Simulation summary

Within r2SCAN shifted to the HSE06 gap+SOC, Tl₂BeGeTe₄ in #121 is found to have an ordinary index n_o at 589 nm (E ⊥ c) of 3.61 and an index of refraction for c-polarized light (589 nm) of 4.44. Within r2SCAN with HSE06 band edges, N on the O site in bismuth orthoborate (BiBO₃) in #14 (4e (0.26, 0.02, 0.36)) is found to have a zero-phonon transition energy for electron capture by the q = 0 defect of 3.32 eV, a reorganisation energy λ for electron capture by a centre of charge 0 of 1.10 eV, an average phonon energy ⟨ħω⟩ for electron trapping at a defect of charge 0 of 66 meV, a HR factor S, lower limit (e⁻ capture, charge state 0) of 16.5, a classical electron capture barrier for charge state 0 of 1.13 eV and an emission peak energy for radiative electron capture in charge state 0 of 2.22 eV. Within r2SCAN+rVV10, orthorhombic MgSiN₂(010) grown on ferroelectric orthorhombic ZrO₂(100) is found to have a work of separation of 3.28 J/m2, a minimum distance across the interface d_min of 1.66 Å and an interface dipole potential of -1.04 eV. Ba₄FeGa₂S₆F₄ in #62 was studied in DFT (r2SCAN), where its minimum Ga–S interatomic distance equals 2.24 Å, its minimum Fe–S interatomic distance equals 2.51 Å and its minimum Ba–F interatomic distance equals 2.63 Å. Within r2SCAN with hybrid band edges, amorphous Sc0.6Zr0.4O1.7 on GaN (remark: a learned potential made the glass) is found to have a valence band offset (hole barrier) of 1.22 eV. LiClO₄·3H₂O in #186 was studied in r2SCAN+rVV10 (remark: without LO-TO splitting), where its highest optical phonon frequency at Γ equals 3724 cm^-1. Within DFT (r2SCAN), Y2IrIn8 in P4/mmm is found to have a rigidity modulus of 34.7 GPa, a tensile modulus of 90.0 GPa, a Poisson's ratio ν of 0.30, a crystal density of 8.27 g cm⁻³, a bulk modulus of elasticity of 73.2 GPa and a universal anisotropy index A^U of 0.08. Within hybrid DFT (HSE06), YWO₄ in #65 (biaxially strained by -3% in the (001) plane) is found to have a D(E) averaged from about 0.2 eV below to about 0.2 eV above E_F of 0.359 states/eV per atom, an E_strained − E_unstrained of 18.75 meV atom⁻¹ and an average in-plane normal stress (+ tensile, − compressive) of -8.509 GPa.